With strained cells' stresses (r²SCAN), we obtain for calcite-type GaBO3 a longitudinal modulus, as AMSET was given it of 371 GPa.